Computed values

FeMo<sub>2</sub>CrTa<sub>2</sub> in C2/m, No. 12 was studied in SevenNet-0 (machine-learned potential), where its unit-cell volume (Z = 2) equals 182.6 Å³ and its volume per atom equals 15.21 Å³.
CdNi<sub>4</sub>Hf in F-43m, No. 216 was studied in DFT-r2SCAN, where its unit-cell volume equals 315.4 Å³ and its number of atoms in the cell equals 24.
Cd2HgF6 in P-3m1 was studied in MACE-MPA-0 (machine-learned potential), where its unit-cell volume (9 atoms) equals 128.8 Å³.
Within DFT-r2SCAN, Ta<sub>8</sub>Na<sub>2</sub>C<sub>9</sub> in R-3m, No. 166 is found to have a unit-cell volume (hexagonal axes) of 713.1 Å³ and a number of formula units Z of 3.
SiS<sub>2</sub> in C2/c, No. 15 was studied in HSE06+D3(BJ), where its unit-cell volume equals 276.8 Å³, its number of formula units Z equals 4 and its volume per atom equals 23.06 Å³.
KF2 in R-3m was studied in r²SCAN+rVV10, where its unit-cell volume (hexagonal axes) equals 141.4 Å³, its number of atoms in the cell equals 9 and its volume per atom equals 15.71 Å³.
Within mBEEF, CuIn<sub>3</sub>Cl<sub>4</sub> in I-42m, No. 121 is found to have a unit-cell volume (16 atoms) of 588.1 Å³ and a volume per atom of 36.76 Å³.
Within DFT-HSE06, monoclinic GeO2 in P21/c is found to have a unit-cell volume of 164.5 Å³ and a number of atoms in the cell of 18.
Within DFT-r2SCAN, GaIrFe<sub>2</sub> in P4/mmm, No. 123 is found to have a unit-cell volume (4 atoms) of 52.64 Å³.
Within DFT-r2SCAN, Al<sub>3</sub>La<sub>4</sub>O<sub>10</sub> in I4/mmm, No. 139 is found to have a unit-cell volume of 396.1 Å³ and a number of formula units Z of 2.
Within r²SCAN+rVV10, C4H4O3N2 in P-1 is found to have a unit-cell volume of 224.1 Å³ and a number of formula units Z of 2.
NiSe<sub>2</sub> in P-3m1, No. 164 was studied in r²SCAN+rVV10, where its unit-cell volume (3 atoms) equals 54.15 Å³.